Computed values

With DD-r2SCANH with spin-orbit coupling, we obtain for KLaTiO4 in #129 a DD-r2SCANH minimum direct gap minus fundamental gap of 0.11 eV.

With DD-r2SCANH with spin-orbit coupling, we obtain for Cd3ZnTe4 in #121 a DD-r2SCANH minimum direct gap minus fundamental gap of 0.00 eV.

With DD-r2SCANH with spin-orbit coupling, we obtain for NaSrLaBr6 in #143 a DD-r2SCANH minimum direct gap minus fundamental gap of 0.00 eV.

Calculations on CaCdSi2O6 in #15 with DD-r2SCANH with spin-orbit coupling yield a DD-r2SCANH minimum direct gap minus fundamental gap of 0.27 eV.

Calculations on NaBeP in #194 with DD-r2SCANH yield a DD-r2SCANH minimum direct gap minus fundamental gap of 0.53 eV.

With DD-r2SCANH with spin-orbit coupling, we obtain for LuSc(BO3)2 in #14 a DD-r2SCANH minimum direct gap minus fundamental gap of 0.00 eV.

Calculations on K2(ClO2)(ClO4) in #11 with DD-r2SCANH yield a DD-r2SCANH minimum direct gap minus fundamental gap of 0.00 eV.

Calculations on Cs2GeI2Cl2 in #42 with DD-r2SCANH with spin-orbit coupling yield a DD-r2SCANH minimum direct gap minus fundamental gap of 0.00 eV.

With DD-r2SCANH with spin-orbit coupling, we obtain for CdZnGe2O6 in #14 a DD-r2SCANH minimum direct gap minus fundamental gap of 0.00 eV.

With DD-r2SCANH with spin-orbit coupling, we obtain for CsLi2Cl3 in #115 a DD-r2SCANH minimum direct gap minus fundamental gap of 0.03 eV.

Calculations on KLiBeF4 in #159 with DD-r2SCANH yield a DD-r2SCANH minimum direct gap minus fundamental gap of 0.00 eV.

Calculations on BaSrNH in #160 with DD-r2SCANH with spin-orbit coupling yield a DD-r2SCANH minimum direct gap minus fundamental gap of 0.10 eV.

Calculations on Cs2HfI6 in P-3m1 with DD-r2SCANH with spin-orbit coupling yield a DD-r2SCANH minimum direct gap minus fundamental gap of 0.03 eV.

With DD-r2SCANH with spin-orbit coupling, we obtain for Cd2SiO4 in #121 a DD-r2SCANH minimum direct gap minus fundamental gap of 0.69 eV.

With DD-r2SCANH with spin-orbit coupling, we obtain for Cs2PtP2 in #63 a DD-r2SCANH minimum direct gap minus fundamental gap of 0.19 eV.

Calculations on Hg2TeO3 in #28 with DD-r2SCANH with spin-orbit coupling yield a DD-r2SCANH minimum direct gap minus fundamental gap of 0.18 eV.

Calculations on Y3GaO6 in #36 with DD-r2SCANH with spin-orbit coupling yield a DD-r2SCANH minimum direct gap minus fundamental gap of 0.12 eV.

With DD-r2SCANH with spin-orbit coupling, we obtain for hexagonal LaCl3 in #176 a DD-r2SCANH minimum direct gap minus fundamental gap of 0.00 eV.

Calculations on MgTiCl6 in R3 with DD-r2SCANH yield a DD-r2SCANH minimum direct gap minus fundamental gap of 0.00 eV.

With DD-r2SCANH with spin-orbit coupling, we obtain for LaGeTaO6 in #149 a DD-r2SCANH minimum direct gap minus fundamental gap of 0.00 eV.

With DD-r2SCANH with spin-orbit coupling, we obtain for Ba2BiTaO6 in #148 a DD-r2SCANH minimum direct gap minus fundamental gap of 0.03 eV.

With DD-r2SCANH, we obtain for CaC2 in #139 a DD-r2SCANH minimum direct gap minus fundamental gap of 1.17 eV.

Calculations on CaMgSi2P4 in #82 with DD-r2SCANH yield a DD-r2SCANH minimum direct gap minus fundamental gap of 0.07 eV.

Calculations on ringwoodite (Mg2SiO4) with DD-r2SCANH yield a DD-r2SCANH minimum direct gap minus fundamental gap of 0.02 eV.

Calculations on LiSrAs in #62 with DD-r2SCANH with spin-orbit coupling yield a DD-r2SCANH minimum direct gap minus fundamental gap of 0.00 eV.

Calculations on K2NiF4-type Cs2CdCl4 in #139 with DD-r2SCANH with spin-orbit coupling yield a DD-r2SCANH minimum direct gap minus fundamental gap of 0.47 eV.

With DD-r2SCANH with spin-orbit coupling, we obtain for Sr2TaN3 in #15 a DD-r2SCANH minimum direct gap minus fundamental gap of 0.03 eV.

With DD-r2SCANH, we obtain for LiSi2N3 in Cmc21 a DD-r2SCANH minimum direct gap minus fundamental gap of 0.50 eV.

With DD-r2SCANH with spin-orbit coupling, we obtain for alpha-quartz GeO2 a DD-r2SCANH minimum direct gap minus fundamental gap of 0.05 eV.

With DD-r2SCANH with spin-orbit coupling, we obtain for wurtzite-derived Zn3WN4 a DD-r2SCANH minimum direct gap minus fundamental gap of 0.18 eV.

Calculations on double perovskite Sr2LuNbO6 with DD-r2SCANH with spin-orbit coupling yield a DD-r2SCANH minimum direct gap minus fundamental gap of 0.00 eV.

With DD-r2SCANH with spin-orbit coupling, we obtain for PbO in #198 a DD-r2SCANH minimum direct gap minus fundamental gap of 0.02 eV.